First-principles data

Within r²SCAN, ordered Mg0.5Hg0.5S in R3m, rhombohedral is found to have a no of 2.448 and a refractive index for light polarized along the c axis of 2.340.
magnesium orthovanadate in Cmce, orthorhombic (temperature: 600, mass of: Mg, mass: 137.0) was studied in Boltzmann equation in r²SCAN, with Mg's mass set to 137, where its average lattice thermal conductivity at 600 K (BTE, r2SCAN) with the atomic mass of one element changed equals 2.99 W m⁻¹ K⁻¹, its phonon thermal conductivity κph in the highest-κ direction at 600 K, from the Boltzmann equation with r2SCAN and a modified mass for one element equals 3.18 W m⁻¹ K⁻¹, its r2SCAN BTE phonon thermal conductivity κph in the direction of poorest heat conduction at 600 K, with one element assigned a different mass equals 2.75 W m⁻¹ K⁻¹, its κ_lat anisotropy ratio (max/min) at 600 K from the r2SCAN phonon BTE with mass substitution on a single element equals 1.16, its orientationally averaged lattice thermal conductivity κl at 600 K with monoisotopic elements and mass substitution on one species (Peierls–Boltzmann equation, r2SCAN) equals 3.01 W m⁻¹ K⁻¹ and its average phonon linewidth-to-frequency ratio at 600 K from the r2SCAN Boltzmann transport equation with the mass of one element modified equals 4.54 %.
C9H7N3OS in P-1, triclinic was studied in r²SCAN+rVV10, where its elastic modulus c44 equals 10.2 GPa, its elastic modulus c55 equals 7.2 GPa, its elastic modulus c66 equals 7.7 GPa, its elastic modulus c14 equals 0.2 GPa, its elastic modulus c15 equals 5.1 GPa and its elastic modulus c16 equals 6.2 GPa.
Within r²SCAN, Ta2Ni on AlN(000-1) is found to have an interface energy E_int of 2.65 J/m².
Ca2Ga2Sn2O9 in Pbcn, orthorhombic was studied in r²SCAN, where its theoretical energy gap equals 3.18 eV.
Pnma PdSi(111) grown on P21/m V2O5(001) was studied in r²SCAN+rVV10, where its shortest nearest-neighbor distance across the interface equals 1.63 angstrom and its interfacial dipole equals -2.35 eV.
The (110) surface of Ag5InF8 in C2/m (ending in half a plane of Ag over Ag and F) was studied in r²SCAN, where its surface energy equals 0.33 J/m².
Within HSE06+SOC, electrons in dittmarite-type KMgPO4·H2O is found to have a Seebeck coefficient S at room temperature and doping concentration 1e+18 cm⁻³ of -398 μV K⁻¹, a Seebeck coefficient S at room temperature and doping concentration 1e+19 cm⁻³ of -208 μV K⁻¹ and a Seebeck coefficient S at room temperature and doping concentration 1e+20 cm⁻³ of -66 μV K⁻¹.
Within HSE06+SOC, electrons in rubidium pentahydrogen diphosphate in C2/c, monoclinic is found to have a Seebeck coefficient S at T = 600 K and doping concentration 1e+18 cm⁻³ of -497 μV K⁻¹, a Seebeck coefficient S at T = 600 K and doping concentration 1e+19 cm⁻³ of -302 μV K⁻¹ and a Seebeck coefficient S at T = 600 K and doping concentration 1e+20 cm⁻³ of -127 μV K⁻¹.
Within r²SCAN, V2Sb in I4/mmm, tetragonal is found to have a Néel temperature TN of 884 K, a mean-field transition temperature TMF of 1630 K, a paramagnetic Curie–Weiss temperature of -2140 K and an energy span of the magnon dispersion of 618 meV.
Within r²SCAN+U, CoNbO4 in C2/m, monoclinic (at 300 K) is found to have a lattice thermal conductivity along the a axis within a single 100 nm grain of 11 W m⁻¹ K⁻¹, a lattice contribution to the thermal conductivity along b within one grain of size 100 nm of 18 W m⁻¹ K⁻¹ and a single-grain lattice thermal conductivity κl (c axis, 100 nm grain) of 12 W m⁻¹ K⁻¹.
Within HSE12s, Y3ScO in Pm-3m is found to have a theoretical energy gap of 0.00 eV.